Simulation summary

Calculations on Mg₄Pd₁₅Cu in P4/mmm with DFT (r2SCAN) yield a plasma frequency of 5.07 eV, a root-mean-square Fermi velocity of 3.86 ×10⁵ m/s, a ρ_0λ product of 9.31 ×10⁻¹⁶ Ω m², a lowest Drude plasma frequency of 4.77 eV, a maximum Drude plasma frequency of 5.22 eV and a resistivity × MFP along the best axis of 8.93 ×10⁻¹⁶ Ω m². With DFT (r2SCAN), we obtain for URu₆P₄ in P6̄m2 a plasma frequency of 2.33 eV, a root-mean-square Fermi velocity of 2.06 ×10⁵ m/s, a ρ_0λ product of 22.7 ×10⁻¹⁶ Ω m², a lowest Drude plasma frequency of 1.93 eV, a maximum Drude plasma frequency of 2.98 eV and a resistivity × MFP along the best axis of 15.3 ×10⁻¹⁶ Ω m².